First-principles data

According to r2SCAN+rVV10 shifted to the HSE06 gap, C4H9NO3 (space group P212121) has a refractive index at long wavelengths of 1.55, an electronic permittivity of 2.41, a refractive index at 589 nm of 1.57, a birefringence at long wavelengths of 0.095, a birefringence at 589 nm of 0.101 and a Abbe number of 69.

According to r2SCAN shifted to the HSE06 gap, AgPu(SO4)2 (space group C2/m) has a refractive index at long wavelengths of 1.66, an electronic permittivity of 2.77, a refractive index at 589 nm of 1.68, a birefringence at long wavelengths of 0.033, a birefringence at 589 nm of 0.034 and a Abbe number of 65.